Computed values

Cu1 Pt4 (space group I4/m) (+1.6% biaxial strain parallel to (001)) was studied in PBEsol, where its lowest zone-centre optic mode frequency (negative when imaginary) equals 99.13 cm-1.

C16H8N2 (space group P-1) was studied in r²SCAN+rVV10, where its mean atoms-in-molecules (AIM) basin volume for C equals 10.1 Å³, its mean atoms-in-molecules (AIM) basin volume for H equals 6.4 Å³ and its mean atoms-in-molecules (AIM) basin volume for N equals 22.9 Å³.

amorphous IGTO (Sn:Ga:In = 58:35:7) was studied in r²SCAN+rVV10 (remark: a learned potential made the glass), where its amorphous limit of thermal conductivity (Cahill–Pohl) at room temperature equals 1.0 W/(m·K), its high-temperature limit of the Cahill-Pohl minimum thermal conductivity equals 1.1 W/(m·K), its longitudinal wave velocity equals 5.38 km s⁻¹ and its shear wave speed equals 2.83 km s⁻¹.

Al1 O6 Sb1 Sr2 (space group Fm-3m) was studied in r2SCAN, where its per-atom electron population of the occupied O(2p) states equals 5.2 and its O 2p-band center vs. VBM (occupied states) equals -2.32 eV.

Within r2SCAN, ordered Ni3Sn0.5Si0.5 (space group P4/mmm) is found to have a reflectance (λ = 450 nm) of 56 %, a reflectance (λ = 550 nm) of 67 %, a reflectance (λ = 633 nm) of 70 % and a reflectance (λ = 650 nm) of 70 %.

The Si self-interstitial (Si_i) in Se2 Si1 (space group I-42d) (under the most favorable growth conditions for the defect) was studied in r²SCAN+rVV10 with HSE06 band edges, where its formation energy in the +4 charge state with the Fermi level at the valence band maximum equals 0.26 eV, its formation energy in the +3 charge state with the Fermi level at the valence band maximum equals 0.29 eV, its formation energy in the +2 charge state with the Fermi level at the valence band maximum equals 0.21 eV, its formation energy in the +1 charge state with the Fermi level at the valence band maximum equals 1.76 eV, its formation energy in the 0 charge state with the Fermi level at the valence band maximum equals 2.98 eV and its formation energy in the -1 charge state with the Fermi level at the valence band maximum equals 4.74 eV.

Within r2SCAN, Ga3 La1 Mg5 (space group Cmcm) is found to have a minimum Mg–Ga interatomic distance of 2.69 Å and a minimum La–Ga interatomic distance of 3.29 Å.

Within DD-r²SCANH, Li1 Ru1 Si1 Ta1 (space group F-43m) is found to have a calculated minimum direct band gap of 2.081 eV.